| Crystal | Space group | Case | Theory | Remark | Result |
|---|---|---|---|---|---|
| In7P2As2Sb3 | R3m | +2.4% axial strain along [0001] at fixed cross-section | DFT (r2SCAN) | - | softest optical mode frequency at q = 0 (negative if unstable) 23.14 cm^-1 |
| V3Mo5 | P4/mmm | biaxially strained by -1% in the (001) plane | DFT (r2SCAN) | - | softest optical mode frequency at q = 0 (negative if unstable) 70.56 cm^-1 |
| TaNb5In2 | I4/mmm | - | DFT-PBEsol | - | softest optical mode frequency at q = 0 (negative if unstable) 89.41 cm^-1 |
| ZrTi2GeO8 | Cmmm | - | DFT-PBEsol | - | softest optical mode frequency at q = 0 (negative if unstable) -52.72 cm^-1 |
| ThSi2-type YSi2 | I41/amd | +3% biaxial strain in the (110) plane, other dimensions held | PET-OMat-S (machine-learned potential) | - | softest optical mode frequency at q = 0 (negative if unstable) 81.33 cm^-1 |
| ZnAuSb | P63mc | - | DFT-PBEsol | - | softest optical mode frequency at q = 0 (negative if unstable) 11.45 cm^-1 |
| GaBPAs | R3m | biaxially strained by +1.2% in the (0001) plane | BEEF-vdW | - | softest optical mode frequency at q = 0 (negative if unstable) 99.74 cm^-1 |
| ordered Sn0.1Si0.3Ge0.6 | Cm | P = 8 GPa | GFN1-xTB (tight binding) | - | softest optical mode frequency at q = 0 (negative if unstable) -48.76 cm^-1 |
| BeHgS2 | P-4m2 | - | PET-MAD-S 1.6 (machine-learned potential) | - | softest optical mode frequency at q = 0 (negative if unstable) 64.85 cm^-1 |
| KRhS2 | P-3m1 | - | DFT-PBEsol | - | softest optical mode frequency at q = 0 (negative if unstable) 103.1 cm^-1 |
| RbVTe3 | C2221 | lattice fixed to that of CsVTe3 | DFT (r2SCAN) | - | softest optical mode frequency at q = 0 (negative if unstable) 19.28 cm^-1 |
| Cd2OS | P3m1 | P = 1 GPa | hybrid DFT (HSE06) | - | softest optical mode frequency at q = 0 (negative if unstable) 46.01 cm^-1 |
| BeAg2GeTe3Se | P1 | under biaxial strain of +3% in the (001) plane, other dimensions fixed | DFT-PBEsol | - | softest optical mode frequency at q = 0 (negative if unstable) 33.28 cm^-1 |
| ordered In0.25Al0.75As0.75P0.25 | Pm | - | PET-MAD-S 1.6 (machine-learned potential) | - | softest optical mode frequency at q = 0 (negative if unstable) 56.66 cm^-1 |
| ZrCuAl5 | P4/mmm | - | DFT-PBEsol | - | softest optical mode frequency at q = 0 (negative if unstable) 133.2 cm^-1; e-ph resistivity at 300 K (I ∥ ab) 28.37 micro-ohm cm; phonon-limited resistivity along the c axis at 300 K 34.48 micro-ohm cm; EPC constant λ 0.735; 300 K electron mean free path 4.461 nm |
| CuBC4N4 | P-43m | - | MACE-MPA-0 (machine-learned potential) | - | softest optical mode frequency at q = 0 (negative if unstable) 106.0 cm^-1 |
| ZrPt5 | Cmmm | - | EAM (force field) | - | softest optical mode frequency at q = 0 (negative if unstable) 62.62 cm^-1 |
| Li2SiS3 | Cmc21 | P = 4 GPa | r2SCAN+D3(BJ) | - | softest optical mode frequency at q = 0 (negative if unstable) 87.40 cm^-1; relative permittivity ε_r (electronic contribution, averaged over directions) 4.294; n_avg (long-wavelength limit, mean over directions) 2.072 |
| InBiO2 | P63/mmc | - | DFT-PBEsol | - | softest optical mode frequency at q = 0 (negative if unstable) 33.50 cm^-1 |
| Hf2WGa3 | R-3m | - | DFT (r2SCAN) | - | softest optical mode frequency at q = 0 (negative if unstable) 77.78 cm^-1 |
| Al2STe2 | Imm2 | - | DFT-PBEsol | - | softest optical mode frequency at q = 0 (negative if unstable) 70.53 cm^-1; directionally averaged lattice thermal conductivity κ_L at 300 K 6.240 W/(m K); mean κ_lat of the monoisotopic crystal at T = 300 K 6.433 W/(m K) |
| ordered Ga0.5Al0.5BP2 | Pm | biaxially strained by -0.8% in the (100) plane | DFT-PBEsol | - | softest optical mode frequency at q = 0 (negative if unstable) 72.13 cm^-1 |
| MgLi2SnTe4 | I-4 | P = 1 GPa | PET-OMAD-S (machine-learned potential) | - | softest optical mode frequency at q = 0 (negative if unstable) 33.85 cm^-1 |
| BeCd2ZnS4 | R3m | - | DFT (r2SCAN) | - | softest optical mode frequency at q = 0 (negative if unstable) 32.30 cm^-1; relative permittivity ε_r (electronic contribution, averaged over directions) 5.387; n_avg (long-wavelength limit, mean over directions) 2.321; double refraction (n_e − n_o) 0.069 |
| Ti3Ag2NiGaAl2 | Amm2 | - | SevenNet-0 (machine-learned potential) | doubtful: it relaxed to a cell whose proportions differ from the given one's by over 8% | softest optical mode frequency at q = 0 (negative if unstable) 67.83 cm^-1 |
| Zr2GaC MAX phase | - | - | SevenNet-0 (machine-learned potential) | - | softest optical mode frequency at q = 0 (negative if unstable) 48.34 cm^-1 |
| ordered BeSn0.5Ge0.5As2 | I-4 | biaxially strained by -1% in the (001) plane | DFT-PBEsol | - | softest optical mode frequency at q = 0 (negative if unstable) 82.15 cm^-1 |
| zinc blende cupric oxide | - | -2.4% axial strain in the [110] direction | HISS | doubtful: the cells may differ in a second way, such as a distortion that only some of them made, so their differences needn't come from the stated change | softest optical mode frequency at q = 0 (negative if unstable) -42.66 cm^-1 |
| Cu2ZnGeTe4 | I-4 | -1% biaxial strain in the (001) plane | DFT-PBEsol | - | softest optical mode frequency at q = 0 (negative if unstable) 52.61 cm^-1 |
| Co2NiAl2 | R3m | - | PET-OMat-S (machine-learned potential) | - | softest optical mode frequency at q = 0 (negative if unstable) 175.9 cm^-1 |
| Pb2Hg2ZnS5 | I-4m2 | lattice fixed to that of Cd2Hg2ZnS5 | DFT (r2SCAN) | - | softest optical mode frequency at q = 0 (negative if unstable) -78.06 cm^-1 |
| NbMo2VSi4 | Pmm2 | - | DFT-PBEsol | - | softest optical mode frequency at q = 0 (negative if unstable) 29.67 cm^-1 |